DFT results

When LuU2N2Se3 (I4/mmm, #139) is calculated with r²SCAN, the calculated E_g^SOC is 0.00 eV.
When the Sr2PdGa3 (11-20) surface (P-6m2, #187) (4.3 Å film) is calculated with r²SCAN-L, the work function Φ is 3.2 eV.
We ran r²SCAN+rVV10 on Zr0.54La0.46O1.77 glass (remark: a learned potential made the glass) and found that its density d is 5.82 g/cm3.
When BaFeSi4O10 (P4/ncc) is calculated with r²SCAN+U, the on-site magnetic moment m_Fe is 3.45 μB.